Simulation summary

Q: What does HSE06 give for Pb2SrF6 (space group #189)?
A: The computed band gap Eg is 4.3 eV.

Task: estimate the PBEsol result for AlB2-type lutetium diboride.
Answer: D(E) averaged from about 0.4 eV below to about 0.4 eV above EF 0.274 states/eV per atom, GH 183.7 GPa, modulus of elasticity (Hill average) 415.7 GPa, stiffness matrix element C11 448.3 GPa, stiffness matrix element C12 49.98 GPa and stiffness matrix element C13 84.30 GPa

Q: What does EAM (force field) give for fcc gold?
A: The longitudinal wave velocity of the polycrystalline aggregate is 3.196 km s⁻¹, the transverse elastic wave velocity in the polycrystal is 1.283 km s⁻¹ and the θD from the mean sound velocity is 165.4 K.
When Au (Fm-3m) is measured, the longitudinal speed of sound is 3.281 km/s (298 K), the transverse speed of sound is 1.2 km/s (approximate) and the Debye temperature is 170 K (fcc).

Q: What does r²SCAN+U give for paraelectric hexagonal yttrium manganate?
A: The computed minimum vertical gap between the valence and conduction bands is 1.33 eV.
Measurements on YMnO3 (hexagonal, P63cm) find an optical gap of 1.28 eV (single crystal, 298 K, absorption edge).

Task: estimate the GW (G₀W₀@r²SCAN) result for RbNaSe (space group P4/nmm) (start: r²SCAN).
Answer: computed band gap Eg 4.0 eV

Task: estimate the r2SCAN result for PdMg3 (space group #225).
Answer: hyperbolic bandwidth 0.00 eV, chroma C* 14, L* colour parameter 80, a* value -10, CIE 1976 colour parameter b* -9 and lowest principal plasma energy 7.53 eV

Task: estimate the r2SCAN result for alpha-elemental tin (space group #227) ((110) biaxial strain, ε = +2.25%).
Answer: mass per unit volume 5.396 g/cc, mean nearest-neighbor separation 2.863 Å, shortest Sn–neighbor distance in the first coordination shell 2.863 Å, distance from tin to the furthest atom in its first coordination sphere 2.886 Å and lattice strain perpendicular to the (110) planes -1.344 %
As measured, unstrained Sn (grey tin, Fd-3m) has a density of 5.75 g/cm³ (293 K).

Q: What does r2SCAN give for λ-manganese(IV) oxide?
A: The mass per unit volume is 4.49 g/cc, the E_compound − E_competing phases is 82 meV atom⁻¹ and the crystal binding energy relative to isolated atoms is 4.89 eV/atom.
Experiment gives MnO2 (phase not stated) a density of 5 g/cm³ (298 K) and a cohesive energy of 1299.1 kJ/mol (enthalpy of atomisation at 298 K).

Task: estimate the r2SCAN result for BeCr2B2 (space group #71).
Answer: average volume per atom 8 Å³ per atom

Q: What does r2SCAN give for ordered BeIn0.75Al1.25S4 (space group #81)?
A: The mass per unit volume is 2.97 g/cc, the E_compound − E_competing phases is 13 meV atom⁻¹ and the crystal binding energy relative to isolated atoms is 4.24 eV/atom.

Q: What does r2SCAN give for ScV2B4 (space group Immm)?
A: The mass per unit volume is 4.82 g/cc, the E_compound − E_competing phases is 88 meV atom⁻¹, the crystal binding energy relative to isolated atoms is 6.27 eV/atom and the Fermi-level density of states is 0.35 per eV per atom.

Task: estimate the HSE06 result for NbKN2 (space group #61).
Answer: computed band gap Eg 3.2 eV